First-principles data

| Compound | Symmetry | Theory | Remark | ΔE_f [eV per atom] |
|---|---|---|---|---|
| Ta1 W7 | P4̄m2, tetragonal | PET-MAD-S 1.6 (machine-learned potential) | - | 0.1 |
| Cs2CuBrCl6 | I4/mmm | DFT-LDA | doubtful: it includes the strain energy of another functional's geometry | -1.2 |
| Au1 Ba1 P1 | P2₁3, cubic | r²SCAN+rVV10 | - | -1.0 |
| tetragonal sodium tetrathioantimonate | - | r²SCAN+rVV10 | - | -0.9 |
| Fe1 K4 Te3 | C2/c, monoclinic | r²SCAN | - | -1.0 |
| Hf5 Se4 | I4/m, tetragonal | r²SCAN | - | -1.1 |
| Ag2 Au1 Sn4 | C2/m, monoclinic | r²SCAN | - | 0.0 |
| AgMg8Cd7Te16 | P-4 | r²SCAN | - | -0.8 |
| Sr2Cu2ThSe5 | C2/m | r²SCAN+rVV10 | - | -1.6 |
| BiIrF8 | P21/m | r²SCAN+rVV10 | - | -2.0 |
| Ag1 Cu6 In1 | P6̄m2, hexagonal | GGA-PBEsol | - | 0.0 |
| Ca7 Ge1 N6 | Pbcn, orthorhombic | r²SCAN | - | -1.0 |
| Cl4 Po1 Rb2 | I4/mmm, tetragonal | r²SCAN+rVV10 | - | -1.7 |
| Cs1 Cu1 Lu1 Te3 | P2₁/m, monoclinic | r²SCAN+rVV10 | - | -1.1 |
| Mg2ZnO3 | Cmc21 | r²SCAN | - | -2.5 |
| Ca2 Sr1 Zn4 | Immm, orthorhombic | r²SCAN | - | -0.2 |